Q: What does rVV10 give for Ag1 I6 Na1 Te1 (space group R3)?
A: The volume of the conventional unit cell (hexagonal axes, 27 atoms) is 1001 Å³.

Task: estimate the r2SCAN result for N1 Na1 Pb1 (space group P-1).
Answer: volume of the conventional unit cell (6 atoms) 133.6 Å³